- CsKBr2 (space group R-3m): GGA-PBEsol unit cell volume (hexagonal axes) 486.5 Å³, number of formula units Z 3
- trigonal CaPtAl4Si2 (space group P-3m1): GGA-PBEsol cell volume 467.5 Å³, number of atoms in the cell 24, volume per atom 19.48 Å³
- orthorhombic NaCoBr3 (space group Ama2): r2SCAN+U+rVV10 cell volume 606.8 Å³, number of formula units Z 4, volume per atom 30.34 Å³
- tetragonal MgCu2SnS4 (space group P-42m): r²SCAN volume of the unit cell (Z = 1) 164.4 Å³, volume per atom 20.55 Å³
- rhombohedral Li2VNbO6 (space group R-3): WC cell volume (hexagonal axes, Z = 3) 298.4 Å³, volume per atom 9.945 Å³
- Cu2CdSiSe4 (space group I-4): GGA-PBEsol unit-cell volume 353.6 Å³, number of atoms in the cell 16, volume per atom 22.10 Å³
- orthorhombic niobium-germanium (Nb3Ge) (space group Cmcm): r2SCAN+D3(BJ)-ATM unit cell volume (Z = 4) 270.9 Å³, volume per atom 16.93 Å³
- monoclinic IrSiAsP (space group P21): r²SCAN unit-cell volume (Z = 8) 541.8 Å³, volume per atom 16.93 Å³
- tetragonal In2AgSn (space group P4/mmm): PET-OMat-S (machine-learned potential) unit cell volume 99.37 Å³, number of atoms in the cell 4
- orthorhombic ordered Sc0.5Ga0.5N (space group Pmc21): PET-OMat-S (machine-learned potential) unit cell volume (8 atoms) 105.0 Å³
- monoclinic ScGeO2(BO3) (space group P21/c): r²SCAN volume of the conventional unit cell (64 atoms) 620.8 Å³, volume per atom 9.700 Å³
- Zr6RuTeSe (space group P-6): GGA-PBEsol unit cell volume (Z = 1) 181.4 Å³
- HgZnTe2 (space group Cm): B3LYP unit cell volume (16 atoms) 542.0 Å³
- monoclinic ZnGa2Se2S2 (space group C2): PET-OMat-S+D3(BJ) (machine-learned potential) unit cell volume 307.8 Å³, number of atoms in the cell 14
- RhPt (space group I41/amd): PET-OMat-S (machine-learned potential) cell volume V (Z = 4) 118.3 Å³
- monoclinic Sn3MoO6 (space group Pc): r2SCAN+rVV10 cell volume V (Z = 8) 1246 Å³
- tetragonal Ag4Mg5In (space group P4/mmm): r²SCAN volume of the unit cell (Z = 1) 189.3 Å³
- cubic NaLiS (space group F-43m): LAK conventional cell volume (12 atoms) 232.8 Å³
- CsBiHgTe3 (space group Cmcm): r2SCAN+rVV10 unit cell volume (24 atoms) 894.0 Å³, volume per atom 37.25 Å³
- hexagonal Ba3MnN3 (space group P63/m): r²SCAN unit cell volume (Z = 2) 314.7 Å³
- cubic Li3Co4Si8 (space group Pm-3m): GGA-PBEsol unit cell volume 166.2 Å³, number of formula units Z 1, volume per atom 11.08 Å³
- rhombohedral ordered LaP0.5As0.5 (space group R-3m): r²SCAN conventional cell volume (hexagonal axes) 345.8 Å³, number of atoms in the cell 12
- CoReS4 (space group Cmmm): r²SCAN cell volume 199.9 Å³, number of formula units Z 2
- rhombohedral Nb2W3 (space group R-3m): GGA-PBEsol unit cell volume (hexagonal axes, 15 atoms) 244.0 Å³